First-principles data

MACE-MPA-0 (machine-learned potential) run on Sb3AuO6 (P2/m, No. 10) finished: volume of the conventional unit cell = 156.4 Å³, number of atoms in the cell = 10
r2SCAN run on CuAl3 (I4/mmm, No. 139) finished: volume of the conventional unit cell (Z = 2) = 118.0 Å³
rev-vdW-DF2 run on SiICl2 (C2/m, No. 12) finished: volume of the conventional unit cell = 549.6 Å³, number of formula units Z = 4
r2SCAN run on BaSnS2 (P2_1/c, No. 14) finished: volume of the conventional unit cell (16 atoms) = 473.1 Å³